## monoclinic ordered Si1.5Ge1.5N4 (C2, no. 5)
PBEsol results
static dielectric constant ε0: 10.7